{"compound": "Ag2CdGeTe2Se2", "space_group": "C2", "system": "electrons", "method": "HSE06 + spin-orbit coupling", "peak τ-scaled power factor σS²/τ at 300 K under the constraint abs(S) ≥ 100 μV K⁻¹ [×10¹⁰ W/(m K² s)]": 1.2, "peak τ-scaled power factor σS²/τ at 600 K under the constraint abs(S) ≥ 100 μV K⁻¹ [×10¹⁰ W/(m K² s)]": 3.3, "peak τ-scaled power factor σS²/τ at 900 K under the constraint abs(S) ≥ 100 μV K⁻¹ [×10¹⁰ W/(m K² s)]": 18}
{"compound": "LaRuIn", "space_group": "C2/m", "method": "DFT (r2SCAN)", "number of electrons in occupied 5s states per In atom": 1.1, "occupied In 5s band center relative to the Fermi level [eV]": -5.85, "number of electrons in occupied 5p states per In atom": 1.9, "occupied In 5p band center relative to the Fermi level [eV]": -2.50}
{"compound": "GeSeS", "space_group": "No. 14", "system": "gap: HSE06, wavelength: 193, period: 100, width: 30, height: 150", "method": "Meep, on r2SCAN with the gap of HSE06", "polarization extinction ratio (PER) of the wire grid at 193 nm [dB]": 33.9, "wire-grid polarizer transmittance at 193 nm [%]": 25}
{"compound": "CsRbTlF3", "space_group": "P21/m", "method": "DFT (r2SCAN)", "calculated min. direct gap (incl. SOC) [eV]": 3.88}
{"compound": "BaPdPuSe3", "space_group": "No. 63", "method": "r2SCAN+rVV10", "formation energy per atom [eV/atom]": -1.69}
{"compound": "barium yttrium tantalate (Ba2YTaO6)", "space_group": "No. 225", "method": "DFT (r2SCAN)", "remark": "has imaginary modes", "high-frequency relative permittivity": 4.26, "index of refraction (n)": 2.06, "linear birefringence": 0.000, "R (below E_g)": 0.120, "electronic polarizability [Å³ per formula unit]": 18.8, "highest polar longitudinal optical phonon frequency [1/cm]": 699}
{"compound": "C12H14Cu3N16O6", "space_group": "P-1", "method": "r2SCAN+rVV10", "second-order elastic constant C45 [GPa]": -0.7, "second-order elastic constant C46 [GPa]": -0.9, "second-order elastic constant C56 [GPa]": 0.3}
{"compound": "ordered Mg0.8Zn0.2Ag", "space_group": "No. 123", "method": "DFT (r2SCAN)", "second-order elastic constant C11 [GPa]": 93.3, "second-order elastic constant C12 [GPa]": 67.8, "second-order elastic constant C13 [GPa]": 67.9, "second-order elastic constant C33 [GPa]": 91.4, "second-order elastic constant C44 [GPa]": 56.0, "second-order elastic constant C66 [GPa]": 56.8}
{"compound": "ordered Ti2Ga2.5Al0.5", "space_group": "No. 83", "method": "DFT (r2SCAN)", "number of electrons in occupied 3p states per Al atom": 2.0, "occupied Al 3p band center relative to the Fermi level [eV]": -4.29}
{"compound": "Au5Ag6Ga", "system": "slab cut parallel to the (001) plane, ~12 Å slab cut parallel to {110} of the tetragonal parent structure, with In occupying the outermost Ag sites", "method": "BEEF-vdW", "remark": "doubtful", "density of states N(E) averaged over approximately E_F ± 0.2 eV [states/eV per atom]": 0.365}
{"compound": "BaAgSeF", "space_group": "No. 129", "method": "DFT (LDA)", "average volume per atom [Å3/atom]": 20.6}
{"compound": "Ba2La2NiTe2O12", "space_group": "No. 148", "system": "point defect V(O)[0] (next to 1 Te), 38-atom host supercell", "method": "BEEF-vdW", "total magnetization of the cell [μ_B]": 4.004, "maximum spin magnetic moment on a single atom [μ_B]": 1.572}
{"compound": "MnSc2Se2S2", "space_group": "No. 8", "method": "DFT (r2SCAN)", "mean energy of the filled sulfur 3p states measured from the valence band edge [eV]": -2.94}
{"compound": "ZnTiTeO6", "space_group": "No. 163", "method": "DFT (r2SCAN)", "average on-site IFC (Zn) [N/m]": 77, "average on-site IFC (Ti) [N/m]": 343, "average on-site IFC (Te) [N/m]": 729, "average on-site IFC (O) [N/m]": 234}
{"compound": "C17H15NO4", "space_group": "P1", "method": "r2SCAN+rVV10", "main component V_zz of the EFG tensor at N [×10²¹ V/m²]": -2.61, "EFG asymmetry parameter η at the N site": 0.14, "size of the N NMR quadrupolar coupling C_Q [MHz]": 1.29, "highest N NQR frequency [MHz]": 1.01}
{"compound": "Rb2LiSbF6", "space_group": "No. 225", "method": "DFT (r2SCAN)", "formation energy per atom [eV/atom]": -2.80}